Computed values

crystal & space group & functional & result \\
\hline
orthorhombic Zn$_{2}$CdTe$_{3}$ & C222$_{1}$ & PET-OMat-S (machine-learned potential) & volume of the unit cell 760.1 Å³; number of formula units Z 4 \\
monoclinic SnWF$_{5}$ & C2/c & r2SCAN+SOC & volume of the unit cell (28 atoms) 429.0 Å³ \\